Simulation summary

We ran the Bethe-Salpeter equation (on r2SCAN's bands) on InBF₄ (space group #60) and found that its S1 exciton binding energy (BSE) is 1.381 eV, its splitting between the lowest singlet and the lowest bright exciton is 0.000 meV, its energy of the first non-dark singlet exciton relative to the lowest singlet is 0.000 meV, its total oscillator strength density of the lowest-lying bright exciton is 5.84 per nm³, its oscillator strength f of the lowest-energy bright exciton, maximized over light polarization is 17.5 per nm³ and its ΔEST is 1867.9 meV.
When SrAtF (space group #129) is calculated with the Bethe-Salpeter equation (on r2SCAN's bands), the S1 exciton binding energy (BSE) is 0.324 eV, the splitting between the lowest singlet and the lowest bright exciton is 0.000 meV, the total oscillator strength density of the lowest-lying bright exciton is 2.18 per nm³ and the oscillator strength f of the lowest-energy bright exciton, maximized over light polarization is 3.3 per nm³.
When Li₂C₂ (space group #71) (gap: HSE06) is calculated with the Bethe-Salpeter equation (on r2SCAN's bands), the S1 exciton binding energy (BSE) is 1.285 eV, the splitting between the lowest singlet and the lowest bright exciton is 623 meV, the total oscillator strength density of the lowest-lying bright exciton is 1.88 per nm³, the oscillator strength f of the lowest-energy bright exciton, maximized over light polarization is 5.6 per nm³ and the ΔEST is 677.0 meV.
When Cs2MgH4 (space group I4/mmm) is calculated with the Bethe-Salpeter equation (on r2SCAN's bands), the S1 exciton binding energy (BSE) is 0.513 eV, the splitting between the lowest singlet and the lowest bright exciton is 122 meV, the energy of the first non-dark singlet exciton relative to the lowest singlet is 122 meV, the total oscillator strength density of the lowest-lying bright exciton is 1.37 per nm³, the oscillator strength f of the lowest-energy bright exciton, maximized over light polarization is 4.1 per nm³ and the ΔEST is 170.9 meV.
When ZnHf(BO₃)₂ (space group #148) (gap: G0W0) is calculated with the Bethe-Salpeter equation (on r2SCAN's bands), the S1 exciton binding energy (BSE) is 1.087 eV, the splitting between the lowest singlet and the lowest bright exciton is 0.000 meV, the energy of the first non-dark singlet exciton relative to the lowest singlet is 0.000 meV, the total oscillator strength density of the lowest-lying bright exciton is 0.43 per nm³, the oscillator strength f of the lowest-energy bright exciton, maximized over light polarization is 1.3 per nm³ and the ΔEST is 122.4 meV.
We ran the Bethe-Salpeter equation (on r2SCAN's bands) on Lu₂HfO₅ (space group #2) and found that its S1 exciton binding energy (BSE) is 0.508 eV, its splitting between the lowest singlet and the lowest bright exciton is 198 meV, its energy of the first non-dark singlet exciton relative to the lowest singlet is 0.000 meV, its total oscillator strength density of the lowest-lying bright exciton is 0.16 per nm³, its oscillator strength f of the lowest-energy bright exciton, maximized over light polarization is 0.5 per nm³ and its ΔEST is 63.0 meV.
We ran the Bethe-Salpeter equation (on r2SCAN's bands) on Hg(NH₂)F (space group #51) and found that its S1 exciton binding energy (BSE) is 0.700 eV, its splitting between the lowest singlet and the lowest bright exciton is 462 meV and its ΔEST is 178.0 meV.
We ran the Bethe-Salpeter equation (on r2SCAN's bands) on Cs₂WO₄ (space group #62) (gap: G0W0) and found that its S1 exciton binding energy (BSE) is 2.764 eV, its splitting between the lowest singlet and the lowest bright exciton is 324 meV, its energy of the first non-dark singlet exciton relative to the lowest singlet is 324 meV, its total oscillator strength density of the lowest-lying bright exciton is 0.10 per nm³, its oscillator strength f of the lowest-energy bright exciton, maximized over light polarization is 0.3 per nm³ and its ΔEST is 420.4 meV.
We ran the Bethe-Salpeter equation (on r2SCAN's bands) on Sr₂Ta₂O₇ (space group #36) and found that its S1 exciton binding energy (BSE) is 0.543 eV, its splitting between the lowest singlet and the lowest bright exciton is 533 meV, its energy of the first non-dark singlet exciton relative to the lowest singlet is 272 meV and its ΔEST is 22.2 meV.
When SnF2 (space group C2/c) is calculated with the Bethe-Salpeter equation (on r2SCAN's bands), the S1 exciton binding energy (BSE) is 0.600 eV, the splitting between the lowest singlet and the lowest bright exciton is 0.000 meV, the energy of the first non-dark singlet exciton relative to the lowest singlet is 0.000 meV, the total oscillator strength density of the lowest-lying bright exciton is 6.05 per nm³, the oscillator strength f of the lowest-energy bright exciton, maximized over light polarization is 18.1 per nm³ and the ΔEST is 928.3 meV.
We ran the Bethe-Salpeter equation (on r2SCAN's bands) on KLuBeS₃ (space group #63) and found that its S1 exciton binding energy (BSE) is 0.493 eV, its splitting between the lowest singlet and the lowest bright exciton is 0.000 meV, its energy of the first non-dark singlet exciton relative to the lowest singlet is 0.000 meV, its total oscillator strength density of the lowest-lying bright exciton is 0.75 per nm³, its oscillator strength f of the lowest-energy bright exciton, maximized over light polarization is 2.2 per nm³ and its ΔEST is 87.2 meV.
When Li₂GeSiO₅ (space group #1) (gap: G0W0) is calculated with the Bethe-Salpeter equation (on r2SCAN's bands), the S1 exciton binding energy (BSE) is 1.418 eV, the splitting between the lowest singlet and the lowest bright exciton is 0.000 meV, the energy of the first non-dark singlet exciton relative to the lowest singlet is 0.000 meV, the total oscillator strength density of the lowest-lying bright exciton is 0.69 per nm³, the oscillator strength f of the lowest-energy bright exciton, maximized over light polarization is 2.1 per nm³ and the ΔEST is 418.7 meV.
When Sn₂(BO₃)Cl (space group #150) is calculated with the Bethe-Salpeter equation (on r2SCAN's bands), the S1 exciton binding energy (BSE) is 0.455 eV, the splitting between the lowest singlet and the lowest bright exciton is 0.000 meV, the total oscillator strength density of the lowest-lying bright exciton is 5.12 per nm³, the oscillator strength f of the lowest-energy bright exciton, maximized over light polarization is 7.7 per nm³ and the ΔEST is 403.2 meV.
We ran the Bethe-Salpeter equation (on r2SCAN's bands) on Na₂HfF₆ (space group #146) and found that its S1 exciton binding energy (BSE) is 3.541 eV, its splitting between the lowest singlet and the lowest bright exciton is 383 meV, its total oscillator strength density of the lowest-lying bright exciton is 0.13 per nm³ and its ΔEST is 304.0 meV.
We ran the Bethe-Salpeter equation (on r2SCAN's bands) on CsLiBeCl₄ (space group #82) (gap: G0W0) and found that its S1 exciton binding energy (BSE) is 1.182 eV, its splitting between the lowest singlet and the lowest bright exciton is 0.000 meV, its energy of the first non-dark singlet exciton relative to the lowest singlet is 0.000 meV, its total oscillator strength density of the lowest-lying bright exciton is 0.46 per nm³, its oscillator strength f of the lowest-energy bright exciton, maximized over light polarization is 0.7 per nm³ and its ΔEST is 180.6 meV.
We ran the Bethe-Salpeter equation (on r2SCAN's bands) on CaNH (space group #160) (gap: G0W0) and found that its S1 exciton binding energy (BSE) is 0.352 eV, its E(first bright exciton) − E(S1) is 1 meV, its total oscillator strength density of the lowest-lying bright exciton is 2.58 per nm³, its oscillator strength f of the lowest-energy bright exciton, maximized over light polarization is 3.9 per nm³ and its ΔEST is 55.9 meV.
We ran the Bethe-Salpeter equation (on r2SCAN's bands) on Sn₄O(PO₄)₂ (space group #4) (gap: G0W0) and found that its S1 exciton binding energy (BSE) is 0.420 eV, its energy of the first non-dark singlet exciton relative to the lowest singlet is 0.000 meV and its ΔEST is 494.9 meV.
When BeP₂O₆ (space group #96) (gap: G0W0) is calculated with the Bethe-Salpeter equation (on r2SCAN's bands), the S1 exciton binding energy (BSE) is 1.187 eV, the energy of the first non-dark singlet exciton relative to the lowest singlet is 0.000 meV and the ΔEST is 201.2 meV.
When Si₆B₂As₄O₂₁ (space group #143) (gap: G0W0) is calculated with the Bethe-Salpeter equation (on r2SCAN's bands), the S1 exciton binding energy (BSE) is 1.475 eV, the splitting between the lowest singlet and the lowest bright exciton is 0.000 meV, the energy of the first non-dark singlet exciton relative to the lowest singlet is 0.000 meV, the total oscillator strength density of the lowest-lying bright exciton is 0.24 per nm³, the oscillator strength f of the lowest-energy bright exciton, maximized over light polarization is 0.4 per nm³ and the ΔEST is 1227.7 meV.
We ran the Bethe-Salpeter equation (on r2SCAN's bands) on Sr(OH)₂ (space group #62) and found that its S1 exciton binding energy (BSE) is 0.939 eV, its splitting between the lowest singlet and the lowest bright exciton is 0.000 meV, its energy of the first non-dark singlet exciton relative to the lowest singlet is 0.000 meV, its total oscillator strength density of the lowest-lying bright exciton is 2.56 per nm³, its oscillator strength f of the lowest-energy bright exciton, maximized over light polarization is 7.7 per nm³ and its ΔEST is 214.6 meV.
When Bi₂WO₆ (space group #121) is calculated with the Bethe-Salpeter equation (on r2SCAN's bands), the S1 exciton binding energy (BSE) is 0.428 eV, the splitting between the lowest singlet and the lowest bright exciton is 0.000 meV, the total oscillator strength density of the lowest-lying bright exciton is 0.20 per nm³ and the ΔEST is 200.6 meV.
We ran the Bethe-Salpeter equation (on r2SCAN's bands) on wurtzite LaN (space group #186) and found that its S1 exciton binding energy (BSE) is 0.162 eV.
When GaBrCl (space group #12) is calculated with the Bethe-Salpeter equation (on r2SCAN's bands), the S1 exciton binding energy (BSE) is 0.743 eV, the splitting between the lowest singlet and the lowest bright exciton is 0.000 meV, the total oscillator strength density of the lowest-lying bright exciton is 5.07 per nm³, the oscillator strength f of the lowest-energy bright exciton, maximized over light polarization is 15.2 per nm³ and the ΔEST is 425.3 meV.
We ran the Bethe-Salpeter equation (on r2SCAN's bands) on SiB₃N₃H₄ (space group #8) and found that its S1 exciton binding energy (BSE) is 1.170 eV, its splitting between the lowest singlet and the lowest bright exciton is 0.000 meV, its energy of the first non-dark singlet exciton relative to the lowest singlet is 0.000 meV, its total oscillator strength density of the lowest-lying bright exciton is 5.72 per nm³, its oscillator strength f of the lowest-energy bright exciton, maximized over light polarization is 17.1 per nm³ and its ΔEST is 107.9 meV.
We ran the Bethe-Salpeter equation (on r2SCAN's bands) on PbPtF₆ (space group #148) (gap: HSE06) and found that its S1 exciton binding energy (BSE) is 2.985 eV, its splitting between the lowest singlet and the lowest bright exciton is 2298 meV, its total oscillator strength density of the lowest-lying bright exciton is 0.21 per nm³, its oscillator strength f of the lowest-energy bright exciton, maximized over light polarization is 0.3 per nm³ and its ΔEST is 511.4 meV.
When Cs2CuHCl6 (space group I4/mmm) (gap: G0W0) is calculated with the Bethe-Salpeter equation (on r2SCAN's bands), the S1 exciton binding energy (BSE) is 1.411 eV, the splitting between the lowest singlet and the lowest bright exciton is 787 meV, the energy of the first non-dark singlet exciton relative to the lowest singlet is 708 meV and the ΔEST is 274.8 meV.
When Sr2TiO4 (space group P21/c) is calculated with the Bethe-Salpeter equation (on r2SCAN's bands), the S1 exciton binding energy (BSE) is 1.677 eV, the splitting between the lowest singlet and the lowest bright exciton is 236 meV, the energy of the first non-dark singlet exciton relative to the lowest singlet is 12 meV and the ΔEST is 190.2 meV.
When antifluorite Rb₂O is calculated with the Bethe-Salpeter equation (on r2SCAN's bands), the S1 exciton binding energy (BSE) is 0.620 eV.
When AgAlCl₄ (space group #82) (gap: HSE06) is calculated with the Bethe-Salpeter equation (on r2SCAN's bands), the S1 exciton binding energy (BSE) is 1.517 eV, the splitting between the lowest singlet and the lowest bright exciton is 0.000 meV, the energy of the first non-dark singlet exciton relative to the lowest singlet is 0.000 meV, the total oscillator strength density of the lowest-lying bright exciton is 0.75 per nm³, the oscillator strength f of the lowest-energy bright exciton, maximized over light polarization is 2.3 per nm³ and the ΔEST is 520.0 meV.
We ran the Bethe-Salpeter equation (on r2SCAN's bands) on double perovskite Ba₂YSbO₆ (space group #225) (gap: HSE06) and found that its S1 exciton binding energy (BSE) is 0.556 eV, its energy of the first non-dark singlet exciton relative to the lowest singlet is 490 meV and its ΔEST is 230.6 meV.
We ran the Bethe-Salpeter equation (on r2SCAN's bands) on K₂MgBr₄ (space group #139) and found that its S1 exciton binding energy (BSE) is 0.773 eV, its splitting between the lowest singlet and the lowest bright exciton is 0.000 meV, its energy of the first non-dark singlet exciton relative to the lowest singlet is 0.000 meV, its total oscillator strength density of the lowest-lying bright exciton is 3.38 per nm³, its oscillator strength f of the lowest-energy bright exciton, maximized over light polarization is 5.1 per nm³ and its ΔEST is 139.0 meV.
We ran the Bethe-Salpeter equation (on r2SCAN's bands) on PdMo₂O₇ (space group #1) and found that its S1 exciton binding energy (BSE) is 1.644 eV, its splitting between the lowest singlet and the lowest bright exciton is 394 meV, its total oscillator strength density of the lowest-lying bright exciton is 0.13 per nm³, its oscillator strength f of the lowest-energy bright exciton, maximized over light polarization is 0.4 per nm³ and its ΔEST is 404.5 meV.